{"formula": "YSc5WO12", "sg": "P1, #1", "xc": "r²SCAN+rVV10", "formation energy referenced to the R-3 phases of Sc6WO12 and Y6WO12 [meV per atom]": 7.933}